DFT results

## niobium nitride (100) (Fm$\bar{3}$m) on top of copper aluminum ditelluride (001) (I$\bar{4}$2d)
r²SCAN+rVV10 results
remark: this method failed a lab check: work of separation
work of separation: 0.50 J/m²

## In$_3$S$_4$ [No. 141]
mBEEF results
density of states within about 0.4 eV of the Fermi level: 0.335 states/eV per atom